| formula | space group | case | method | remark | result | observed |
|---|---|---|---|---|---|---|
| Rh7IrAl8 | R3m | (21-31) surface | DFT-r2SCAN | - | surface formation energy 1.84 J/m^2 | - |
| Au6ScY | C2/m, no. 12 | - | DFT-r2SCAN | - | interband imaginary permittivity ε″ at 3 eV 8.8; interband imaginary permittivity ε″ at 5 eV 8.3 | - |
| PZO | I4/mcm, no. 140 | - | DFT-r2SCAN | - | electron occupation of the 6s subshell per lead atom 1.9; centre of gravity of the occupied Pb 6s states with respect to the top of the valence band -5.93 eV; electron occupation of the 6p subshell per lead atom 0.9; centre of gravity of the occupied Pb 6p states with respect to the top of the valence band -3.20 eV; electron occupation of the 4d subshell per zirconium atom 1.8; centre of gravity of the occupied Zr 4d states with respect to the top of the valence band -3.41 eV | - |
| a-Zr0.1667Si0.1667O0.6667 | - | yttrium replacing zirconium | DFT-HSE06 | this method failed its lab check; a learned potential made the glass | CTL standard deviation across sites, (0/-1), relative to E_VBM 0.33 eV | - |
| SrTe2 | I4/mcm, no. 140 | - | DFT-r2SCAN | - | κ_lat along the a axis at 300 K from the phonon Boltzmann equation in r2SCAN 1.78 W/m·K; component of the lattice thermal conductivity tensor along b at 300 K (DFT-r2SCAN, BTE) 1.78 W/m·K; c-axis κ_lat at 300 K from first-principles Boltzmann transport (r²SCAN) 1.49 W/m·K; Λ50 at 300 K (phonon BTE, r2SCAN) 12.1 nm; isotopically pure average lattice thermal conductivity at 300 K (r2SCAN, BTE) 1.70 W/m·K; τ_4ph⁻¹/τ_tot⁻¹ for heat-carrying modes (r2SCAN-BTE, T = 300 K) 8.4 % | - |
| BiSb2Te4 | R-3m, no. 166 | - | r2SCAN+rVV10 | - | unscreened Drude plasma frequency ħω_p 4.46 eV; smallest principal Drude plasma energy ħω_p 3.28 eV; −ε1/ε2 at 633 nm 0.58; solar energy absorption of an opaque layer 29 %; visible transmittance T_vis at a film thickness of 10 nm 10 %; mean imaginary part of the interband dielectric function from 800 to 2500 nm 36 | - |
| Sr2PdCuN | P4/mmm | - | DFT-r2SCAN | - | magnitude of CQ(Cu) 48.4 MHz; highest zero-field quadrupole resonance frequency of the Cu nuclei 24.2 MHz; electric field gradient Vzz at N 3.55 ×10²¹ V/m²; N quadrupolar asymmetry parameter ηQ 0.00; magnitude of CQ(N) 1.75 MHz; highest zero-field quadrupole resonance frequency of the N nuclei 1.32 MHz | - |
| Al3B6Co20 | Fm-3m, no. 225 | - | r2SCAN+SOC | - | spin magnetization 0.97 T | saturation moment per atom = 0.41 μB (Cr23C6 type) |
| MgNiTb | Cmcm, no. 63 | neutral nickel vacancy defect, Ni-rich growth conditions | DFT-r2SCAN | - | E_f (unrelaxed) 1.07 eV; change in total magnetic moment excluding 4f moments 0.0 Bohr magnetons | - |
| AlSc6Te2 | P-62m, no. 189 | - | DFT-r2SCAN | - | net spin moment 0.17 μB per atom | - |
| cubic GdNiSb | - | - | r2SCAN+SOC | - | Gd orbital moment for magnetization along [1 −1 1] 0.004 Bohr magnetons; Ni orbital moment for magnetization along [1 −1 1] 0.008 Bohr magnetons; Gd orbital moment for magnetization along [110] 0.003 Bohr magnetons; Ni orbital moment for magnetization along [110] 0.003 Bohr magnetons | - |
| Ni6VW | Pmm2, no. 25 | - | DFT-r2SCAN | - | atomic volume 11.2 Å3/atom | - |
| AlHfPt2 | Fm-3m, no. 225 | - | DFT-r2SCAN | - | atomic volume 16.5 Å3/atom | - |
| F4HgYb | P4/mmm, no. 123 | - | DFT-r2SCAN | - | interband imaginary permittivity ε″ at 3 eV 0.01; interband imaginary permittivity ε″ at 5 eV 1.5 | - |
| Ca9N2Sn3 | P-3m1, no. 164 | - | DFT-r2SCAN | - | root-mean-square displacement of Ca along one axis at 298 K 0.108 Å; root-mean-square displacement of Sn along one axis at 298 K 0.101 Å; root-mean-square displacement of N along one axis at 298 K 0.086 Å | - |
| Ba2Sb2Sn | Cmc21, no. 36 | T/K = 600 | r2SCAN+rVV10 | - | phonon frequency below which 50% of the heat is carried for a grain size of 100 nm 33 cm⁻¹; phonon frequency below which 90% of the heat is carried for a grain size of 100 nm 76 cm⁻¹ | - |
| AlO6Y3 | Cmc21, no. 36 | electrons | HSE06+SOC | - | maximum power factor divided by relaxation time at 300 K with a Seebeck coefficient magnitude of at least 100 μV/K 2.9 ×10¹⁰ W/(m K² s) | - |
| Au2Zn3Zr | P6/mmm, no. 191 | - | DFT-r2SCAN | - | electric field gradient Vzz at Zr 8.02 ×10²¹ V/m²; Zr quadrupolar asymmetry parameter ηQ 0.00; magnitude of CQ(Zr) 34.1 MHz; highest zero-field quadrupole resonance frequency of the Zr nuclei 10.2 MHz; electric field gradient Vzz at Zn 2.96 ×10²¹ V/m²; Zn quadrupolar asymmetry parameter ηQ 0.73 | - |
| ordered In0.25Al0.75Sb | P-4m2, no. 115 | - | PET-OMAD-S (machine-learned potential) | - | elastic constant C44 33.77 GPa; ν_VRH 0.270; HV (empirical estimate) 3.990 GPa; longitudinal acoustic velocity (polycrystalline average) 4.242 km s⁻¹; transverse wave speed cT in a polycrystalline solid 2.380 km s⁻¹; Debye temperature ΘD from the average sound velocity 252.7 K | - |
| Ga2SbSc5 | I4/mcm, no. 140 | - | DFT-r2SCAN | - | size of the spin moment per scandium atom with spin-orbit interaction included 0.24 Bohr magnetons; net μ_spin (SOC) 2.04 μB per formula unit | - |
| rhombohedral LiRhO2(10-14) deposited on cubic PbS(100) | - | - | r2SCAN+rVV10 | - | ideal work of separation 1.13 J/m^2; smallest cross-interface atomic separation 2.40 Å; interfacial dipole 0.587 eV | - |
| ordered ZnSe0.5S0.5(11-20) surface | R3m, no. 160 | - | r2SCAN+rVV10 | - | VBM depth below vacuum 6.08 eV | - |
| BaBr4Y | C2/c, no. 15 | - | r2SCAN+rVV10 | - | electric field gradient Vzz at Ba 6.46 ×10²¹ V/m²; Ba quadrupolar asymmetry parameter ηQ 0.57; magnitude of CQ(Ba) 36.9 MHz; highest zero-field quadrupole resonance frequency of the Ba nuclei 19.4 MHz; electric field gradient Vzz at Y -8.04 ×10²¹ V/m²; Y quadrupolar asymmetry parameter ηQ 0.08 | - |
| AsCrO6V | P42nm, no. 102 | - | r2SCAN+U and HSE06 | signs depend on the cell's orientation | piezoelectric modulus e15 -0.49 C/m²; piezoelectric modulus e31 -0.19 C/m²; piezoelectric modulus e33 0.41 C/m² | - |
| Cd3Hg2Zn3S8 | P3m1 | at 1.5 GPa | RS-DDH | - | computed VBM–CBM gap 1.75 eV | - |
| GaSnSr | P63/mmc, no. 194 | - | DFT-r2SCAN | - | a-axis plasma energy 1.6 eV; ωp (E ∥ c) 2.4 eV | - |
| Ce7Ni3 | P63mc, no. 186 | - | DFT-r2SCAN | - | electric field gradient Vzz at Ni 6.30 ×10²¹ V/m²; Ni quadrupolar asymmetry parameter ηQ 0.78; magnitude of CQ(Ni) 24.7 MHz; highest zero-field quadrupole resonance frequency of the Ni nuclei 13.5 MHz | - |
| B19 IrW | - | +0.8% equibiaxial strain in (001) | DFT-HSE06 | - | computed VBM–CBM gap 0.00 eV | - |
| Cd2MgSe4Zn | I-4, no. 82 | - | r2SCAN+rVV10 and r2SCAN | - | largest thickness-shear coupling k² 2.0 %; highest transverse thin-film piezoelectric coefficient e31,f 0.22 C/m²; (e31,f²/ε)_max 0.6 GPa | - |
| Mg5Ag | P4/mmm | - | DFT-r2SCAN | - | 450 nm reflectance 89 %; 550 nm reflectance 89 %; 633 nm reflectance 87 %; 650 nm reflectance 87 % | - |
| wurtzite gallium(III) nitride | P63mc, no. 186 | pair made of carbon replacing nitrogen and fluorine replacing nitrogen | DFT-r2SCAN | - | Eb (C_N^{0} + F_N^{+2} → (C_N-F_N)^{+2}, energy cost of separating the pair) 0.32 eV; Eb (C_N^{-1} + F_N^{+2} → (C_N-F_N)^{+1}, energy cost of separating the pair) 1.02 eV; Eb (C_N^{-1} + F_N^{0} → (C_N-F_N)^{-1}, energy cost of separating the pair) 0.32 eV | - |
| Ca3P2Pt | Pnma, no. 62 | - | DFT-r2SCAN | - | electron DOS mass mde 1.2 m0; effective conduction band density of states (300 K) 3.5e+19 cm⁻³; energy separation between the two lowest conduction bands 0.00 eV; hole effective mass mh* 0.50 m0; m*_DOS,h 2.1 m0; effective valence band density of states (300 K) 7.6e+19 cm⁻³ | - |